Calculated properties

Ta2O5-Al2O3 glass (molar ratio 82:18) by r2SCAN+rVV10 (remark: a learned potential made the glass) → mass density 7.01 g/cc
glassy Fe83P12Mo5 by r2SCAN (remark: a learned potential made the glass) → mass density 7.502 g/cc, mean coordination number ⟨r⟩ 12.545, avg. bond length 2.592 Å, ΔE_form 0.006 eV atom⁻¹
Sc4Pb2N3 in P-3m1, #164 by r2SCAN → ρ 7.04 g/cc, E_compound − E_competing phases 87 meV/atom, E_coh per atom 5.49 eV atom⁻¹, electronic DOS g(E_F) 0.44 per eV per atom
Bi2In2Au5 in P-3m1, #164 by PBEsol → ρ 13.34 g/cc, average distance from each atom to its closest neighbor 2.830 Å, lattice parameter a 4.256 Å, c 12.96 Å, average distance from the Bi site to its 6 nearest neighbors 2.935 Å
AlLiCs2F6 in P-3m1, #164 by r2SCAN → ρ 4.162 g/cc, average distance from each atom to its closest neighbor 2.095 Å, lattice parameter a 6.194 Å, c 4.968 Å, average distance from the Al site to its 6 nearest neighbors 1.814 Å
Nb2P in Pnma by PBEsol → ρ 7.761 g/cc, average distance from each atom to its closest neighbor 2.514 Å, lattice parameter a 6.630 Å, cell length b 3.425 Å, c 8.171 Å, average first-shell bond length around the Nb site 2.892 Å
Ge3As2Te6 in R-3m, #166 by r2SCAN+rVV10 → ρ 6.29 g/cc, E_compound − E_competing phases 32 meV/atom, E_coh per atom 3.02 eV atom⁻¹ [experimental value: density 6.29 g/cm³ (trigonal, X-ray density)]
HgCs2Cl2F2 in I4/mmm, #139 by r2SCAN+rVV10 → ρ 5.10 g/cc, E_compound − E_competing phases -24 meV/atom, E_coh per atom 3.07 eV atom⁻¹
Fe5ZrP3 in Pnma, #62 by r2SCAN → ρ 7.04 g/cc
Ga2SiO5 in P6_3/mmc, #194 by r2SCAN → ρ 4.99 g/cc, E_compound − E_competing phases 306 meV/atom, E_coh per atom 5.20 eV atom⁻¹
Fe4Re in I4/mmm, #139 by r2SCAN → ρ 11.16 g/cc, E_compound − E_competing phases 17 meV/atom, E_coh per atom 5.22 eV atom⁻¹, electronic DOS g(E_F) 0.44 per eV per atom
MnY3O6 in P2/c, #13 by r2SCAN+U → ρ 5.29 g/cc, E_compound − E_competing phases 36 meV/atom